Compound  Symmetry  Method  Result
Sr2Pd2In3  C2/m  DFT-r2SCAN  Pd quadrupolar coupling constant CQ (absolute value) 127 MHz; Pd NQR frequency ν_NQR (highest line) 37.5 MHz
trigonal Hf13C8P3S3  #156  DFT-r2SCAN  heat of formation -1.27 eV atom⁻¹